According to WC, IrPtCu6 in P4/mmm has an average DOS within approximately ±0.2 eV of the Fermi level of 0.667 states/eV per atom. At the DFT-r2SCAN level, CuAl3P2Se2 in #115 shows a me* in the ab plane of 0.31 m₀ and an electron effective mass along [001] of 6.4 m₀. According to r2SCAN+rVV10, a (010) slab of Rb2SnAs2 in #72 (terminated by Rb over As) has a γ_surf of 0.24 J/m2. According to RPA@r2SCAN, Y2CS in #160 has a heat of formation of -1.53 eV/atom. According to DFT-r2SCAN, Li4Ba3Sn8 in C2/m has a B0 of 33 GPa. At the r2SCAN+D3(BJ)-ATM level, KLaTi2O6 in #12 (uniaxial strain ε = +2% along [010]) shows a lowest Γ-point phonon frequency excluding acoustic modes (imaginary reported as negative) of 22.12 1/cm, an orientationally averaged electronic relative permittivity εr,∞ of 3.485 and a n∞ (orientational average) of 1.867. According to DFT-r2SCAN, Hf3MnRu4 in #123 has a DOS at the Fermi level of 0.44 per eV per atom. At the r2SCAN+rVV10 level, C10H14B2Cl4MnN2O4 in #2 shows a pressure coefficient of the band gap dE_g/dP of 15.1 meV/GPa, a theoretical slope of Eg versus the natural logarithm of volume of -0.28 eV, a theoretical direct-gap volume deformation potential aV of -0.28 eV, a logarithmic volume derivative of the magnetic moment of 0.02 and a bulk modulus under hydrostatic loading of 18.5 GPa. At the r2SCANh level, xenotime HoPO4 (remark: 4f levels left out) shows a theoretical VBM–CBM gap of 7.84 eV. At the DD-RSH-CAM level, Y2Ge2O7 in #12 ((001) plane strained biaxially by -1%) shows a theoretical smallest direct gap of 8.014 eV. According to DFT-HSE06, La2RhPdB2N2 in #115 has a lowest Γ-point phonon frequency excluding acoustic modes (imaginary reported as negative) of 112.5 1/cm. According to DFT-PBEsol, Pd5Ag2Se in #107 (keeping the Pd5Ag2Te lattice) has a B0 of 124 GPa. According to r2SCAN shifted to the HSE06 gap, Li5NpO6 in C2/m has a direct absorption edge (α = 1 μm⁻¹) of 3.03 eV, a theoretical absorption onset relative to the band gap of 0.08 eV, a direct absorption edge (α = 10 μm⁻¹) of 4.13 eV, an α_dir(589 nm) of 0.00 per μm and an ideal solar cell efficiency for a 0.5 μm thick absorber with direct absorption only of 3.9 %. At the r2SCAN+rVV10 level, Ag2PtCl6 in #148 shows an average electron effective mass of 2.10 m₀. At the r2SCAN and r2SCAN+rVV10 level, SrCa2Se3 in #164 shows a maximum polar LO phonon wavenumber of 259 1/cm. At the DFT-r2SCAN level, V10Si6B in #162 shows a heat of formation of -0.67 eV/atom. At the DFT-PBEsol level, LiRhS2 in #164 shows a volume per atom of 15.3 Å3/atom. According to DFT-r2SCAN, FePt6Au in P4/mmm has a bare intraband plasma frequency ħω_p of 5.88 eV, a lowest principal unscreened plasma frequency of 5.48 eV, a plasmonic quality factor −ε1/ε2 at 633 nm of 0.66, a solar absorptance at zero transmittance of 26 %, a fraction of daylight transmitted by a 10-nm-thick film of 16 % and a hyperbolic bandwidth of 0.00 eV. At the DFT-r2SCAN level, β-WB shows a mean CLTE (100 K) of 2.8 ×10⁻⁶ K⁻¹, a mean CLTE (200 K) of 4.5 ×10⁻⁶ K⁻¹, a mean CLTE (300 K) of 5.6 ×10⁻⁶ K⁻¹, a mean CLTE (400 K) of 6.2 ×10⁻⁶ K⁻¹, a mean CLTE (500 K) of 6.5 ×10⁻⁶ K⁻¹ and a mean CLTE (700 K) of 6.9 ×10⁻⁶ K⁻¹. Measurements on WB (I41/amd) find a linear thermal expansion coefficient of 6.9 10⁻⁶/K (293 to 2478 K, approximate). At the MS2 level, Au7Rh in Fm-3m (on the lattice of Ir7Rh) shows an average DOS within approximately ±0.2 eV of the Fermi level of 0.445 states/eV per atom. At the DFT-r2SCAN level, a (10-1) slab of Ca2RhNbO6 in #14 (terminated by 2 O over O, from the bulk band edges) shows a surface ionization potential of 4.97 eV. At the DFT-PBEsol level, LuHfGe4 in #6 shows a volume per atom of 18.2 Å3/atom. At the DFT-r2SCAN level, Y2RuAu in #123 shows a DOS at the Fermi level of 0.54 per eV per atom. At the DFT-HSE06 level, CdIn2GeO6 in #146 (remark: doubtful: it includes the strain energy of another functional's geometry) shows a heat of formation of -1.52 eV/atom.